Simulation summary

## orthorhombic Gd₂YMg₃Rh₂Cu [No. 38]
r2SCAN results
volume magnetization μ0M: 0.93 T
Fermi-level spin polarization: 3 %

## hexagonal Ni₃Cu [No. 187]
r2SCAN results
volume magnetization μ0M: 0.54 T
Fermi-level spin polarization: -64 %

## Li5PtO5 [C2/m]
r2SCAN results
volume magnetization μ0M: 0.11 T
Fermi-level spin polarization: -91 %

## MgFeW2N4 [P21/m]
r2SCAN results
volume magnetization μ0M: 0.58 T
Fermi-level spin polarization: -57 %

## orthorhombic Y₂AgGa [No. 38]
r2SCAN results
volume magnetization μ0M: 0.041 T
Fermi-level spin polarization: 21 %

## hexagonal MnNi₆Sb [No. 187]
r2SCAN results
volume magnetization μ0M: 0.80 T
Fermi-level spin polarization: -52 %

## monoclinic Na₃YPu₂Se₆ [No. 12]
r2SCAN+rVV10 results
volume magnetization μ0M: 0.37 T

## Rb2Zn3PuF12 [R-3m]
r2SCAN results
volume magnetization μ0M: 0.17 T

## trigonal TlMn₃S₆ [No. 164]
r2SCAN+rVV10 results
volume magnetization μ0M: 0.59 T
Fermi-level spin polarization: 71 %

## orthorhombic Ba₄Ir₃O₁₀ [No. 64]
r2SCAN results
volume magnetization μ0M: 0.046 T
Fermi-level spin polarization: -97 %

## monoclinic KSrRu₂O₈ [No. 12]
r2SCAN results
volume magnetization μ0M: 0.17 T
Fermi-level spin polarization: 100 %

## rhombohedral Fe₃Se₈ [No. 148]
r2SCAN results
volume magnetization μ0M: 0.15 T
Fermi-level spin polarization: 26 %

## rhombohedral Ba₂CaNi₃F₁₂ [No. 166]
r2SCAN+U results
volume magnetization μ0M: 0.093 T

## Ni5IrCu2 [Immm]
r2SCAN results
volume magnetization μ0M: 0.50 T
Fermi-level spin polarization: -54 %

## rhombohedral Li₃PuS₃ [No. 148]
r2SCAN results
volume magnetization μ0M: 0.41 T

## monoclinic K₃Cu₂InF₉ [No. 12]
r2SCAN+U results
volume magnetization μ0M: 0.054 T
Fermi-level spin polarization: -100 %

## cubic CeRhTe [No. 216]
r2SCAN results
volume magnetization μ0M: 0.16 T

## Ba7Fe(BO3)6 [P-1]
r2SCAN results
volume magnetization μ0M: 0.099 T

## Li2CeUS4 [P2/m]
r2SCAN results
volume magnetization μ0M: 0.26 T
Fermi-level spin polarization: 100 %

## monoclinic MnBO₃ [No. 15]
r2SCAN+U results
volume magnetization μ0M: 1.02 T

## monoclinic Ra₂MoF₈ [No. 12]
r2SCAN+U results
volume magnetization μ0M: 0.11 T

## tetragonal MnAu₃Zn₂ [No. 123]
r2SCAN results
volume magnetization μ0M: 0.53 T
Fermi-level spin polarization: -15 %

## ZnMn4Se8 [F-43m]
r2SCAN results
volume magnetization μ0M: 0.57 T
Fermi-level spin polarization: 100 %

## monoclinic Cs₂Cu₃ZrF₁₂ [No. 11]
r2SCAN results
volume magnetization μ0M: 0.041 T

## trigonal CsCr(PO₄)₂ [No. 147]
r2SCAN+U results
volume magnetization μ0M: 0.064 T
Fermi-level spin polarization: 100 %

## monoclinic CoCrSe₄ [No. 10]
r2SCAN+rVV10 results
volume magnetization μ0M: 0.27 T
Fermi-level spin polarization: -7 %

## rhombohedral TlBe₂VF₈ [No. 148]
r2SCAN+U results
volume magnetization μ0M: 0.14 T

## Cs2MgCrBr6 [C2/m]
r2SCAN+U+rVV10 results
volume magnetization μ0M: 0.15 T

## Cs2PuB2O7 [C2/c]
r2SCAN+U results
volume magnetization μ0M: 0.11 T

## orthorhombic Eu₄LuSn₃S₁₂ [No. 26]
r2SCAN results
volume magnetization μ0M: 0.35 T
Fermi-level spin polarization: 42 %

## monoclinic Y₄NiBi [No. 11]
r2SCAN results
volume magnetization μ0M: 0.050 T
Fermi-level spin polarization: 15 %

## monoclinic Ag₃PbBr₂F₆ [No. 12]
r2SCAN results
volume magnetization μ0M: 0.044 T
Fermi-level spin polarization: -52 %